Simulation summary

| Compound | Symmetry | Functional | Remark | Result |
|---|---|---|---|---|
| HfSrSi₂O₇ | C2 | r²SCAN | signs depend on the cell's orientation | electronic term of the EO tensor element r41 0.41 pm/V; electronic term of the EO tensor element r43 -0.22 pm/V; electronic term of the EO tensor element r32 -0.24 pm/V; electronic term of the EO tensor element r22 0.50 pm/V; electronic term of the EO tensor element r52 0.41 pm/V; electronic term of the EO tensor element r63 0.40 pm/V |
| SnBi₂SrO₆ | R3 | r²SCAN | signs depend on the cell's orientation | electronic term of the EO tensor element r51 -0.97 pm/V; electronic term of the EO tensor element r13 -0.91 pm/V; electronic term of the EO tensor element r33 -0.61 pm/V; electronic term of the EO tensor element r22 -0.40 pm/V; electronic term of the EO tensor element r41 0.00 pm/V; electronic term of the EO tensor element r11 -0.37 pm/V |
| TiZr₃Pb₄O₁₂ | Cm | r²SCAN | signs depend on the cell's orientation | electronic term of the EO tensor element r11 0.89 pm/V; electronic term of the EO tensor element r42 -0.71 pm/V; electronic term of the EO tensor element r23 -0.69 pm/V; electronic term of the EO tensor element r33 -0.08 pm/V; electronic term of the EO tensor element r62 -0.09 pm/V; electronic term of the EO tensor element r53 0.35 pm/V |
| AlAg₂SbS₄ | P1 | r²SCAN | signs depend on the cell's orientation | electronic term of the EO tensor element r52 -2.26 pm/V; electronic term of the EO tensor element r63 -2.40 pm/V; electronic term of the EO tensor element r11 -2.65 pm/V; electronic term of the EO tensor element r62 -1.01 pm/V; electronic term of the EO tensor element r53 -0.19 pm/V; electronic term of the EO tensor element r23 -0.72 pm/V |
| orthorhombic SiP | Cmc2₁ | r2SCAN and r2SCAN+rVV10 | signs depend on the cell's orientation | electronic term of the EO tensor element r42 0.23 pm/V; electronic term of the EO tensor element r23 0.17 pm/V; electronic term of the EO tensor element r51 0.18 pm/V; electronic term of the EO tensor element r13 0.13 pm/V; electronic term of the EO tensor element r33 -0.01 pm/V |
| PdRuTi₂Sb₂ | I4̄2d | r²SCAN | signs depend on the cell's orientation | electronic term of the EO tensor element r63 0.28 pm/V; electronic term of the EO tensor element r41 0.28 pm/V |
| Ga₂Ba₂SiO₇ | P2₁ | r²SCAN | signs depend on the cell's orientation | electronic term of the EO tensor element r32 -0.01 pm/V; electronic term of the EO tensor element r52 -0.05 pm/V; electronic term of the EO tensor element r63 -0.05 pm/V; electronic term of the EO tensor element r41 -0.05 pm/V; electronic term of the EO tensor element r22 0.11 pm/V; electronic term of the EO tensor element r61 0.06 pm/V |
| Sc2Zr5O13 | R3 | r²SCAN | signs depend on the cell's orientation | electronic term of the EO tensor element r13 0.02 pm/V; electronic term of the EO tensor element r33 -0.03 pm/V; electronic term of the EO tensor element r51 0.02 pm/V; electronic term of the EO tensor element r22 -0.04 pm/V; electronic term of the EO tensor element r11 -0.04 pm/V; electronic term of the EO tensor element r41 0.00 pm/V |
| SrMgSi2P4 | I-4 | r²SCAN | signs depend on the cell's orientation | electronic term of the EO tensor element r51 0.99 pm/V; electronic term of the EO tensor element r63 -0.44 pm/V; electronic term of the EO tensor element r13 0.88 pm/V; electronic term of the EO tensor element r41 -0.49 pm/V |
| CsIO₃ | Pmn2₁ | r²SCAN | signs depend on the cell's orientation | electronic term of the EO tensor element r33 -2.31 pm/V; electronic term of the EO tensor element r51 -2.09 pm/V; electronic term of the EO tensor element r13 -1.92 pm/V; electronic term of the EO tensor element r42 -0.02 pm/V; electronic term of the EO tensor element r23 -0.01 pm/V |
| Li2GeO3 | Cmc21 | r²SCAN | signs depend on the cell's orientation | electronic term of the EO tensor element r33 0.23 pm/V; electronic term of the EO tensor element r42 -0.09 pm/V; electronic term of the EO tensor element r13 0.20 pm/V; electronic term of the EO tensor element r23 -0.09 pm/V; electronic term of the EO tensor element r51 0.19 pm/V |
| half-Heusler SnPtHf | - | r²SCAN | signs depend on the cell's orientation | electronic term of the EO tensor element r41 1.27 pm/V |
| TiCu₄Te₄ | I4̄2m | r²SCAN | signs depend on the cell's orientation | electronic term of the EO tensor element r63 4.30 pm/V; electronic term of the EO tensor element r41 4.16 pm/V |